{"formula": "monoclinic CaLa2Se4", "sg": "P2/m, monoclinic", "xc": "r2SCAN+rVV10", "vibrational entropy S_vib at T = 50 K [J/(mol K)]": 37.8, "vibrational entropy S_vib at T = 100 K [J/(mol K)]": 109.2, "vibrational entropy S_vib at T = 200 K [J/(mol K)]": 212.8, "vibrational entropy S_vib at T = 298 K [J/(mol K)]": 279.3, "vibrational entropy S_vib at T = 600 K [J/(mol K)]": 399.0, "vibrational entropy S_vib at T = 1000 K [J/(mol K)]": 487.9}
{"formula": "orthorhombic RbTbZnTe3", "sg": "Cmcm, orthorhombic", "xc": "r2SCAN+rVV10", "vibrational entropy S_vib at T = 50 K [J/(mol K)]": 55.2, "vibrational entropy S_vib at T = 100 K [J/(mol K)]": 129.0, "vibrational entropy S_vib at T = 200 K [J/(mol K)]": 222.6, "vibrational entropy S_vib at T = 298 K [J/(mol K)]": 280.8, "vibrational entropy S_vib at T = 600 K [J/(mol K)]": 384.0, "vibrational entropy S_vib at T = 1000 K [J/(mol K)]": 460.2}
{"formula": "Ta2NiAl3", "sg": "R-3m", "xc": "PBEsol+DMFT", "γ [mJ/(mol K²)]": 6.636}
{"formula": "orthorhombic Mn2Pd7Cu2", "sg": "Imm2, orthorhombic", "xc": "r²SCAN", "energy above the ground-state hull [meV atom⁻¹]": 95, "E_coh per atom [eV atom⁻¹]": 4.11, "N(EF) [per eV per atom]": 0.31, "bare electronic specific heat coefficient γ [mJ/(mol K²)]": 8.1, "theoretical density [g/cm3]": 10.12}
{"formula": "orthorhombic Ni6ZnB3", "sg": "Cmc2_1, orthorhombic", "xc": "r²SCAN", "energy above the ground-state hull [meV atom⁻¹]": 83, "E_coh per atom [eV atom⁻¹]": 5.00, "N(EF) [per eV per atom]": 0.37, "bare electronic specific heat coefficient γ [mJ/(mol K²)]": 8.6, "theoretical density [g/cm3]": 7.84}
{"formula": "Pd12CuAu6", "sg": "R-3", "xc": "r²SCAN", "energy above the ground-state hull [meV atom⁻¹]": 15, "E_coh per atom [eV atom⁻¹]": 3.94, "N(EF) [per eV per atom]": 0.79, "bare electronic specific heat coefficient γ [mJ/(mol K²)]": 35.1, "theoretical density [g/cm3]": 14.15, "heat of formation with spin-orbit effects included [eV atom⁻¹]": -0.076}
{"formula": "hexagonal Y3Zr4", "sg": "P6_3/m, hexagonal", "xc": "r²SCAN", "energy above the ground-state hull [meV atom⁻¹]": 102, "E_coh per atom [eV atom⁻¹]": 4.92, "N(EF) [per eV per atom]": 1.22, "bare electronic specific heat coefficient γ [mJ/(mol K²)]": 20.16, "theoretical density [g/cm3]": 5.55}
{"formula": "La5PdGa2", "sg": "Pbam", "xc": "r²SCAN", "energy above the ground-state hull [meV atom⁻¹]": 44, "E_coh per atom [eV atom⁻¹]": 4.22, "N(EF) [per eV per atom]": 1.02, "bare electronic specific heat coefficient γ [mJ/(mol K²)]": 19.20, "theoretical density [g/cm3]": 6.52}